DFT results

2H-CuInO2 (P63/mmc) / r2SCAN + spin-orbit coupling (remark: The undoped crystal's own electrons and holes change the coefficient by 10 μV/K or more up to 10¹⁹ per cm³ at 600 K and up to 10²⁰ at 900 K, and the second set's often at heavier doping and lower temperature too. Those values, of which some even have their sign reversed, hang on the gap, and on giving electrons and holes the same relaxation time. r2SCAN usually makes a gap too narrow. HSE06 gives these bands a gap of 1.68 eV) / undoped thermopower S at 600 K with relaxation time inversely proportional to the DOS -522 uV/K / undoped thermopower S at 900 K with relaxation time inversely proportional to the DOS -350 uV/K
chalcopyrite ZnSiP2 (I-42d) / r2SCAN + spin-orbit coupling / undoped thermopower S at 900 K with relaxation time inversely proportional to the DOS -350 uV/K
Ta3Ru5B2 (P4/mbm) / r2SCAN + spin-orbit coupling (remark: The undoped crystal's own electrons and holes change the coefficient by 10 μV/K or more up to 10²¹ per cm³ at 300 K, up to 10²¹ at 600 K and up to 10²¹ at 900 K, and the second set's often at heavier doping and lower temperature too. Those values, of which some even have their sign reversed, hang on the overlap, and on giving electrons and holes the same relaxation time. r2SCAN can close a real gap. HSE06 gives these bands no gap) / undoped thermopower S at 300 K with relaxation time inversely proportional to the DOS -7 uV/K / undoped thermopower S at 600 K with relaxation time inversely proportional to the DOS -16 uV/K / undoped thermopower S at 900 K with relaxation time inversely proportional to the DOS -17 uV/K
In4GeSb2Te (I-42m) / HSE06 + spin-orbit coupling / undoped thermopower S at 300 K with relaxation time inversely proportional to the DOS -347 uV/K / undoped thermopower S at 600 K with relaxation time inversely proportional to the DOS -158 uV/K / undoped thermopower S at 900 K with relaxation time inversely proportional to the DOS -105 uV/K
TiIrZnAl (F-43m) / r2SCAN + spin-orbit coupling (remark: The undoped crystal's own electrons and holes change the coefficient by 10 μV/K or more up to 10¹⁹ per cm³ at 600 K and up to 10²⁰ at 900 K, and the second set's often at heavier doping and lower temperature too. Those values hang on the gap, and on giving electrons and holes the same relaxation time. HSE06 gives these bands a gap of 0.71 eV) / undoped thermopower S at 300 K with relaxation time inversely proportional to the DOS 349 uV/K / undoped thermopower S at 600 K with relaxation time inversely proportional to the DOS 127 uV/K / undoped thermopower S at 900 K with relaxation time inversely proportional to the DOS 54 uV/K
Ba2ZnHfS5 (Cmc2_1) / HSE06 + spin-orbit coupling / undoped thermopower S at 900 K with relaxation time inversely proportional to the DOS -1026 uV/K
Bi3InSe6 (R3m) / HSE06 + spin-orbit coupling / undoped thermopower S at 300 K with relaxation time inversely proportional to the DOS -323 uV/K / undoped thermopower S at 600 K with relaxation time inversely proportional to the DOS -223 uV/K / undoped thermopower S at 900 K with relaxation time inversely proportional to the DOS -189 uV/K
K2Pb2O3 (I2_13) / HSE06 + spin-orbit coupling / undoped thermopower S at 900 K with relaxation time inversely proportional to the DOS 623 uV/K
ordered GeTe0.5Se0.5 (Pm) / HSE06 + spin-orbit coupling / undoped thermopower S at 300 K with relaxation time inversely proportional to the DOS 200 uV/K / undoped thermopower S at 600 K with relaxation time inversely proportional to the DOS 118 uV/K / undoped thermopower S at 900 K with relaxation time inversely proportional to the DOS 72 uV/K
Ca2Zn2P3 (C2/m) / r2SCAN + spin-orbit coupling (remark: The undoped crystal's own electrons and holes change the coefficient by 10 μV/K or more up to 10¹⁸ per cm³ at 600 K and up to 10¹⁹ at 900 K, and the second set's often at heavier doping and lower temperature too. Those values hang on the gap, and on giving electrons and holes the same relaxation time. r2SCAN usually makes a gap too narrow. HSE06 gives these bands a gap of 0.98 eV) / undoped thermopower S at 300 K with relaxation time inversely proportional to the DOS 199 uV/K / undoped thermopower S at 600 K with relaxation time inversely proportional to the DOS 110 uV/K / undoped thermopower S at 900 K with relaxation time inversely proportional to the DOS 92 uV/K
B2CS (I-42d) / r2SCAN + spin-orbit coupling / undoped thermopower S at 900 K with relaxation time inversely proportional to the DOS -31 uV/K
Cu2ZnSnSeS3 (P1) / r2SCAN + spin-orbit coupling (remark: The undoped crystal's own electrons and holes change the coefficient by 10 μV/K or more up to 10¹⁹ per cm³ at 600 K and up to 10¹⁹ at 900 K, and the second set's often at heavier doping and lower temperature too. Those values, of which some even have their sign reversed, hang on the gap, and on giving electrons and holes the same relaxation time. r2SCAN usually makes a gap too narrow. HSE06 gives these bands a gap of 1.16 eV) / undoped thermopower S at 300 K with relaxation time inversely proportional to the DOS -615 uV/K / undoped thermopower S at 600 K with relaxation time inversely proportional to the DOS -290 uV/K / undoped thermopower S at 900 K with relaxation time inversely proportional to the DOS -185 uV/K